DFT results

We ran r²SCAN on the 119Sn nuclear gamma resonance (NGR) spectrum of orthorhombic Sn₂RhMg₈ in Immm and found that its Sn isomer shift δ (vs. CaSnO₃ or SnO₂) is 1.97 mm/s, its quadrupole splitting ΔEQ of Sn is -0.23 mm/s, its Sn-site Vzz is 2.49 ×10²¹ V/m² and its η of the EFG at Sn is 0.82.

We ran r²SCAN on the 119Sn Mössbauer spectrum of ZnTiSn(PO4)3 in R3c and found that its Sn isomer shift δ (vs. CaSnO₃ or SnO₂) is -0.26 mm/s, its quadrupole splitting ΔEQ of Sn is -0.05 mm/s, its Sn-site Vzz is 0.63 ×10²¹ V/m² and its η of the EFG at Sn is 0.00.

When the 119Sn nuclear gamma resonance (NGR) spectrum of tetragonal SnRh₄ZrMg₂ in P4/mmm is calculated with r²SCAN, the Sn isomer shift δ (vs. CaSnO₃ or SnO₂) is 1.24 mm/s and the quadrupole splitting ΔEQ of Sn is 0.00 mm/s.

When the 119Sn nuclear gamma resonance (NGR) spectrum of triclinic SnMgP₂O₇ in P1̄ is calculated with r²SCAN, the Sn isomer shift δ (vs. CaSnO₃ or SnO₂) is 4.01 mm/s, the quadrupole splitting ΔEQ of Sn is -1.21 mm/s, the Sn-site Vzz is 12.8 ×10²¹ V/m² and the η of the EFG at Sn is 0.95.

We ran r²SCAN on the 119Sn nuclear gamma resonance (NGR) spectrum of monoclinic SnAg₂CaF₈ in P2/m and found that its Sn isomer shift δ (vs. CaSnO₃ or SnO₂) is -0.21 mm/s, its quadrupole splitting ΔEQ of Sn is -1.11 mm/s, its Sn-site Vzz is 13.4 ×10²¹ V/m² and its η of the EFG at Sn is 0.12.

When the 119Sn nuclear gamma resonance (NGR) spectrum of orthorhombic C₄H₁₆Br₆N₂Sn in Pnnm is calculated with r²SCAN+rVV10, the Sn isomer shift δ (vs. CaSnO₃ or SnO₂) is 1.02 mm/s, the quadrupole splitting ΔEQ of Sn is 0.02 mm/s, the Sn-site Vzz is -0.24 ×10²¹ V/m² and the η of the EFG at Sn is 0.35.

We ran r²SCAN on the 119Sn nuclear gamma resonance (NGR) spectrum of monoclinic SnAu₅Sb₂ in P2₁/m and found that its Sn isomer shift δ (vs. CaSnO₃ or SnO₂) is 2.28 mm/s, its quadrupole splitting ΔEQ of Sn is 0.69 mm/s, its Sn-site Vzz is -7.59 ×10²¹ V/m² and its η of the EFG at Sn is 0.75.

We ran r²SCAN on the 119Sn nuclear gamma resonance (NGR) spectrum of tetragonal Na₄SnS₄ (sodium tetrathiostannate) in P4̄2₁c and found that its Sn isomer shift δ (vs. CaSnO₃ or SnO₂) is 1.25 mm/s, its quadrupole splitting ΔEQ of Sn is -0.25 mm/s, its Sn-site Vzz is 2.97 ×10²¹ V/m² and its η of the EFG at Sn is 0.00.

We ran r²SCAN+rVV10 on the 119Sn nuclear gamma resonance (NGR) spectrum of monoclinic VSn₂F₈ in C2/m and found that its Sn isomer shift δ (vs. CaSnO₃ or SnO₂) is 4.03 mm/s, its quadrupole splitting ΔEQ of Sn is 1.26 mm/s, its Sn-site Vzz is -14.8 ×10²¹ V/m² and its η of the EFG at Sn is 0.39.

When the 119Sn nuclear gamma resonance (NGR) spectrum of trigonal IrSnBiO₆ in P3̄1c is calculated with r²SCAN, the Sn isomer shift δ (vs. CaSnO₃ or SnO₂) is 0.40 mm/s, the quadrupole splitting ΔEQ of Sn is -0.50 mm/s, the Sn-site Vzz is 6.06 ×10²¹ V/m² and the η of the EFG at Sn is 0.00.

We ran r²SCAN on the 119Sn nuclear gamma resonance (NGR) spectrum of tetragonal SnAu₄Mn in P4/mmm and found that its Sn isomer shift δ (vs. CaSnO₃ or SnO₂) is 2.48 mm/s, its quadrupole splitting ΔEQ of Sn is 0.51 mm/s, its Sn-site Vzz is -6.19 ×10²¹ V/m² and its η of the EFG at Sn is 0.00.

When the 119Sn nuclear gamma resonance (NGR) spectrum of orthorhombic SnIn₃Ba₂ in Pmm2 is calculated with r²SCAN, the Sn isomer shift δ (vs. CaSnO₃ or SnO₂) is 1.93 mm/s, the quadrupole splitting ΔEQ of Sn is 0.83 mm/s, the Sn-site Vzz is -9.88 ×10²¹ V/m² and the η of the EFG at Sn is 0.33.

When the 119Sn nuclear gamma resonance (NGR) spectrum of cubic SnZnLi₂ in Fm3̄m is calculated with r²SCAN, the Sn isomer shift δ (vs. CaSnO₃ or SnO₂) is 2.14 mm/s and the quadrupole splitting ΔEQ of Sn is 0.00 mm/s.